{"formula": "Ag3TiS4", "sg": "P-43m, no. 215", "xc": "DFT (PBEsol)", "cell volume (Z = 1) [Å³]": 206.9}
{"formula": "HgSr", "sg": "Pm-3m, no. 221", "xc": "DFT (PBE)", "cell volume (2 atoms) [Å³]": 64.23}